Computed values

| Compound | Symmetry | Method | Result |
|---|---|---|---|
| Cd2SnGeAs4 | I-42m, tetragonal | DFT (r2SCAN) | cell volume 428.7 Å³; number of atoms in the cell 16 |
| C7H8O2Te | P-1 | r2SCAN+D3(BJ) | unit cell volume 380.6 Å³; number of formula units Z 2; volume per atom 10.57 Å³ |
| 2H-gallium(III) phosphide | - | DFT (PBEsol) | unit cell volume 80.33 Å³; number of formula units Z 2 |
| FePtNi2 | Cmmm | DFT (PBEsol) | unit cell volume 95.99 Å³; number of atoms in the cell 8 |